1. intermetallic Ba<sub>12</sub>Ga<sub>6</sub>Al (No. 12): r2SCAN energy above the ground-state hull 69 meV per atom, atomization energy per atom 2.65 eV per atom, total density of states (TDOS) at E<sub>F</sub> 0.66 per eV per atom, bare electronic specific heat coefficient γ 29.6 mJ/(mol K²), calculated density 4.23 g/cc
2. intermetallic W<sub>3</sub>Mo (No. 63): r2SCAN energy above the ground-state hull 2 meV per atom, atomization energy per atom 7.39 eV per atom, total density of states (TDOS) at E<sub>F</sub> 0.40 per eV per atom, bare electronic specific heat coefficient γ 3.76 mJ/(mol K²), calculated density 16.97 g/cc, E<sub>form</sub> (SOC) 0.002 eV per atom
3. intermetallic PdAu<sub>2</sub>Zn<sub>6</sub> (No. 71): r2SCAN energy above the ground-state hull 72 meV per atom, atomization energy per atom 2.41 eV per atom, total density of states (TDOS) at E<sub>F</sub> 0.30 per eV per atom, bare electronic specific heat coefficient γ 6.30 mJ/(mol K²), calculated density 10.17 g/cc, E<sub>form</sub> (SOC) -0.220 eV per atom
4. intermetallic Ni<sub>2</sub>Ir (No. 63): r2SCAN energy above the ground-state hull 47 meV per atom, atomization energy per atom 5.44 eV per atom, total density of states (TDOS) at E<sub>F</sub> 1.28 per eV per atom, bare electronic specific heat coefficient γ 9.09 mJ/(mol K²), calculated density 14.39 g/cc, E<sub>form</sub> (SOC) 0.021 eV per atom
5. TiVS<sub>3</sub> (titanium vanadium sulfide) (No. 11): r2SCAN energy above the ground-state hull 52 meV per atom, atomization energy per atom 5.06 eV per atom, total density of states (TDOS) at E<sub>F</sub> 0.25 per eV per atom, bare electronic specific heat coefficient γ 2.95 mJ/(mol K²), calculated density 3.69 g/cc
6. intermetallic Co<sub>4</sub>CuAg (No. 129), (2+2) SL: PBEsol+DMFT Sommerfeld coefficient 147.12 mJ/(mol K²)
7. CoAgZn6 (P4/mmm): r2SCAN energy above the ground-state hull 60 meV per atom, atomization energy per atom 2.06 eV per atom, total density of states (TDOS) at E<sub>F</sub> 0.20 per eV per atom, bare electronic specific heat coefficient γ 3.76 mJ/(mol K²), calculated density 8.43 g/cc
8. intermetallic La<sub>3</sub>Rh<sub>4</sub>Ga<sub>4</sub> (No. 217): r2SCAN energy above the ground-state hull 46 meV per atom, atomization energy per atom 4.93 eV per atom, total density of states (TDOS) at E<sub>F</sub> 0.65 per eV per atom, bare electronic specific heat coefficient γ 16.8 mJ/(mol K²), calculated density 8.07 g/cc
9. orthorhombic BaZn<sub>2</sub>As<sub>2</sub>: r2SCAN vibrational entropy at 50 K 26.0 J/(mol K), vibrational entropy at 100 K 76.0 J/(mol K), vibrational entropy at 200 K 148.5 J/(mol K), vibrational entropy at 298 K 195.5 J/(mol K), vibrational entropy at 600 K 281.0 J/(mol K), vibrational entropy at 1000 K 344.5 J/(mol K)
10. SiS2-type beryllium dichloride (BeCl2): r²SCAN+rVV10 isochoric heat capacity C<sub>V</sub> at T = 50 K 17.1 J/(mol K), isochoric heat capacity C<sub>V</sub> at T = 100 K 33.0 J/(mol K), isochoric heat capacity C<sub>V</sub> at T = 200 K 51.3 J/(mol K), isochoric heat capacity C<sub>V</sub> at T = 298 K 60.9 J/(mol K), isochoric heat capacity C<sub>V</sub> at T = 600 K 70.5 J/(mol K), isochoric heat capacity C<sub>V</sub> at T = 1000 K 73.2 J/(mol K) [observed: BeCl2 (α): heat capacity 64.9 J/(mol K) (single crystal, 298 K)]
11. intermetallic BaLa<sub>4</sub>Ag<sub>5</sub> (No. 123), temperature: 300: self-consistent phonons (a learned potential corrected by r²SCAN, on DFT's structure as the potential relaxed it when warm) lattice vibrational entropy at T = 300 K (SCPH, ML force field corrected to r2SCAN) 543 J/(mol K), dynamical stabilization temperature (SCPH, r2SCAN-corrected potential) 0.0 K, lattice anharmonicity σ at 300 K (SCPH with an r²SCAN-corrected force field, zero-point effects omitted) 0.33
12. TaFe2Ni9 (P4/mmm): r2SCAN energy above the ground-state hull 25 meV per atom, atomization energy per atom 5.11 eV per atom, total density of states (TDOS) at E<sub>F</sub> 0.49 per eV per atom, bare electronic specific heat coefficient γ 13.7 mJ/(mol K²), calculated density 10.09 g/cc, E<sub>form</sub> (SOC) -0.177 eV per atom
13. intermetallic PdAuIn<sub>2</sub> (No. 164): r2SCAN energy above the ground-state hull 14 meV per atom, atomization energy per atom 3.49 eV per atom, total density of states (TDOS) at E<sub>F</sub> 0.39 per eV per atom, bare electronic specific heat coefficient γ 3.72 mJ/(mol K²), calculated density 10.4 g/cc, E<sub>form</sub> (SOC) -0.420 eV per atom
14. ZrNi<sub>3</sub>P<sub>2</sub> (zirconium nickel phosphide) (No. 12): r2SCAN energy above the ground-state hull 47 meV per atom, atomization energy per atom 5.32 eV per atom, total density of states (TDOS) at E<sub>F</sub> 0.48 per eV per atom, bare electronic specific heat coefficient γ 6.78 mJ/(mol K²), calculated density 7.27 g/cc
15. Pd<sub>8</sub>TeSe (No. 5), (001) plane strained biaxially by +1%: PBEsol+DMFT Sommerfeld coefficient 16.09 mJ/(mol K²)
16. YIr<sub>4</sub>B<sub>4</sub> (yttrium iridium boride) (No. 86): r2SCAN energy above the ground-state hull 0.0 meV per atom, atomization energy per atom 7.00 eV per atom, total density of states (TDOS) at E<sub>F</sub> 0.24 per eV per atom, bare electronic specific heat coefficient γ 5.22 mJ/(mol K²), calculated density 13.07 g/cc, E<sub>form</sub> (SOC) -0.607 eV per atom
17. AgSnF<sub>6</sub> (silver tin fluoride) (No. 2): r2SCAN vibrational entropy at 50 K 27.2 J/(mol K), vibrational entropy at 100 K 74.4 J/(mol K), vibrational entropy at 200 K 158.4 J/(mol K), vibrational entropy at 298 K 221.6 J/(mol K), vibrational entropy at 600 K 348.8 J/(mol K), vibrational entropy at 1000 K 448.0 J/(mol K)
18. MgNbN<sub>2</sub> (magnesium niobium nitride) (No. 141): r2SCAN energy above the ground-state hull 63 meV per atom, atomization energy per atom 5.68 eV per atom, total density of states (TDOS) at E<sub>F</sub> 0.22 per eV per atom, bare electronic specific heat coefficient γ 2.08 mJ/(mol K²), calculated density 5.89 g/cc
19. Ti<sub>3</sub>TaMg<sub>2</sub>C<sub>2</sub> (titanium tantalum magnesium carbide) (No. 156): PBEsol+DMFT Sommerfeld coefficient 19.040 mJ/(mol K²)
20. intermetallic TiMnIr<sub>6</sub> (No. 123): r2SCAN energy above the ground-state hull 20 meV per atom, atomization energy per atom 6.83 eV per atom, total density of states (TDOS) at E<sub>F</sub> 0.80 per eV per atom, bare electronic specific heat coefficient γ 15.04 mJ/(mol K²), calculated density 18.46 g/cc, E<sub>form</sub> (SOC) -0.499 eV per atom
21. BaLa<sub>2</sub>Se<sub>4</sub> (barium lanthanum selenide) (No. 62): r²SCAN+rVV10 isochoric heat capacity C<sub>V</sub> at T = 50 K 81.2 J/(mol K), isochoric heat capacity C<sub>V</sub> at T = 100 K 138.6 J/(mol K), isochoric heat capacity C<sub>V</sub> at T = 200 K 163.8 J/(mol K), isochoric heat capacity C<sub>V</sub> at T = 298 K 170.1 J/(mol K), isochoric heat capacity C<sub>V</sub> at T = 600 K 173.6 J/(mol K), isochoric heat capacity C<sub>V</sub> at T = 1000 K 174.3 J/(mol K)
22. La4Ir3Cu (Pmm2): r2SCAN energy above the ground-state hull 23 meV per atom, atomization energy per atom 5.77 eV per atom, total density of states (TDOS) at E<sub>F</sub> 0.58 per eV per atom, bare electronic specific heat coefficient γ 11.04 mJ/(mol K²), calculated density 10.25 g/cc, E<sub>form</sub> (SOC) -0.622 eV per atom
23. CrOBr<sub>2</sub> (No. 71): r²SCAN+U+rVV10 energy above the ground-state hull 219 meV per atom, total density of states (TDOS) at E<sub>F</sub> 0.19 per eV per atom, bare electronic specific heat coefficient γ 1.76 mJ/(mol K²), calculated density 4.67 g/cc
24. Nb2RuIr (P4/mmm): r2SCAN energy above the ground-state hull 83 meV per atom, atomization energy per atom 6.95 eV per atom, total density of states (TDOS) at E<sub>F</sub> 1.01 per eV per atom, bare electronic specific heat coefficient γ 9.56 mJ/(mol K²), calculated density 12.56 g/cc, E<sub>form</sub> (SOC) -0.379 eV per atom